DFT results

With DFT-LDA, we obtain for Bi2Pd (I4/mmm) a unit cell volume of 143.3 Å³ and a number of formula units Z of 2.